DFT results

We ran r2SCAN+rVV10 on As2Se3 (C2/m, no. 12) and found that its mean net atomic charge of As from Bader analysis is 0.59 e and its mean net atomic charge of Se from Bader analysis is -0.39 e.
We ran r2SCAN on Al2Zr9Hf (P4/mmm, no. 123) and found that its mean net atomic charge of Hf from Bader analysis is -0.38 e, its mean net atomic charge of Zr from Bader analysis is 0.33 e and its mean net atomic charge of Al from Bader analysis is -1.28 e.
When C12H14N4O5 (P-1, no. 2) is calculated with r2SCAN+rVV10, the mean net atomic charge of C from Bader analysis is 0.54 e, the mean net atomic charge of H from Bader analysis is 0.36 e, the mean net atomic charge of O from Bader analysis is -1.25 e and the mean net atomic charge of N from Bader analysis is -1.30 e.
We ran r2SCAN on Ca2Au2Hg3 (Cmmm) and found that its mean net atomic charge of Ca from Bader analysis is 1.44 e, its mean net atomic charge of Au from Bader analysis is -0.98 e and its mean net atomic charge of Hg from Bader analysis is -0.31 e.